Computed values

We ran r²SCAN on SrCa₃Pt (#65) and found that its distance between the nearest calcium and platinum atoms is 2.94 Å and its distance between the nearest strontium and calcium atoms is 3.82 Å.
We ran HSE06 on HfTaNb₂Ni₄Si₈ (#107) (ferromagnetically ordered) and found that its magnetic moment is 0.18 μ_B/atom.
When MnFeAl₂ (#65) is calculated with r²SCAN, the volume is 13.4 Å3/atom.
When Ni₂FeCo (#119) is calculated with LDA, the lowest ω_opt(Γ) (< 0 if imaginary) is 221.0 cm^-1.
When Mg2Ni2In3 (C2/m) is calculated with r²SCAN, the distance between the nearest nickel and indium atoms is 2.54 Å and the distance between the nearest magnesium and nickel atoms is 2.75 Å.
We ran PET-OMat-S (machine-learned potential) on W₈Al₃C (#89) and found that its lowest ω_opt(Γ) (< 0 if imaginary) is 61.17 cm^-1.
When FeCo3Ir (C2/m) is calculated with r²SCAN, the volume is 12.0 Å3/atom.
When WTe2 (R3m) (at 600 K) is calculated with r2SCAN+rVV10, the cubic force at classical thermal amplitudes (% of harmonic) is 19, the 4ph percentage of the scattering rate of heat-carrying modes is 8 and the percentage of lattice thermal conductivity from wave-like tunnelling is 0.00.
When C20H20F4N8O10 (P-1) is calculated with r2SCAN+rVV10 shifted to the HSE06 gap, the refractive index in the long-wavelength limit is 1.71, the high-frequency relative permittivity is 2.92, the real part of the complex refractive index at 589 nm is 1.75, the birefringence in the long-wavelength limit is 0.369, the double refraction for 589 nm light is 0.411 and the Abbe number Vd is 24.
When HfZrAl (#194) is calculated with BEEF-vdW, the near-Fermi-level density of states (DOS, window half-width ≈ 0.2 eV) is 0.967 states/eV per atom, the VRH shear modulus G is 58.69 GPa, the Young's modulus E in the Hill approximation is 149.6 GPa, the c11 is 192.3 GPa, the c12 is 93.39 GPa and the c13 is 57.33 GPa.
We ran r²SCAN on Co3Ga3O8 (R-3m) and found that its largest site-resolved magnetic moment is 2.42 μ_B, its μ0M is 0.00 T and its ferromagnetic stabilization energy relative to the lowest competing magnetic order is -19 meV per magnetic atom.
When SrPa₂PuO₈ (#119) is calculated with r2SCAN shifted to the HSE06 gap, the no(589 nm) is 2.25 and the n (E ∥ c, λ = 589 nm) is 2.24.
When CaMg₂Pd₂As₂ (#166) is calculated with r²SCAN, the volume-specific absorption cross-section σ_abs/V of a small sphere in H₂O (400–700 nm) is 17 μm²/μm³ and the volume-specific absorption cross-section σ_abs/V of a small sphere in H₂O (700–1350 nm) is 6.6 μm²/μm³.
When tetragonal TlInTe2 (I4/mcm) is calculated with HSE06, the computed direct band gap is 1.08 eV and the computed SOC-corrected band gap is 0.84 eV. Measurements on TlInTe2 (I4/mcm) find a band gap of 0.86 eV (indirect).
When BaYMn2O6 (C2/m) is calculated with HSE06, the maximum absolute local magnetic moment on Mn (atomic-sphere integration) is 3.13 μ_B.
When Sr₃Al₂O₆ (#167) is calculated with MACE-MPA-0 (machine-learned potential), the volume is 15.7 Å3/atom.